Simulation summary

Q: What does r2SCAN+SOC give for CuGe2P3 (space group Cc) (remark: The undoped crystal's own electrons and holes change the coefficient by 10 μV/K or more up to 10¹⁸ per cm³ at 300 K, up to 10¹⁹ at 600 K and up to 10²⁰ at 900 K, and the second set's often at heavier doping and lower temperature too. Those values, of which some even have their sign reversed, hang on the gap, and on giving electrons and holes the same relaxation time. r2SCAN usually makes a gap too narrow. HSE06 gives these bands a gap of 0.64 eV)?
A: The undoped Seebeck coefficient (best conducting, 300 K) is 161 μV/K, the undoped Seebeck coefficient (best conducting, 600 K) is 77 μV/K, the undoped Seebeck coefficient (best conducting, 900 K) is 34 μV/K, the undoped Seebeck coefficient (second, 300 K) is -284 μV/K, the undoped Seebeck coefficient (second, 600 K) is -117 μV/K and the undoped Seebeck coefficient (second, 900 K) is -64 μV/K.

Task: estimate the r2SCAN with HSE06 band edges result for the interface between MgZn and HfO2 (remark: a learned potential made the glass; doubtful).
Answer: hole barrier 4.608 eV